First-principles data

HSE06 gives monoclinic Sr2Ag3NaS4 (space group No. 8) a calculated band gap Eg of 2.19 eV.

TM predicts that Ba2MnZn2As2O2 (space group I4/mmm) (+1% biaxial strain in the (001) plane, other dimensions held) has a calculated band gap Eg of 0.00 eV.

HSE06 predicts that orthorhombic Tl2NaF3 (space group No. 71) has a calculated band gap Eg of 2.53 eV.

HSE06 predicts that orthorhombic Zn3GeO2N2 (space group No. 26) has a calculated band gap Eg of 2.44 eV.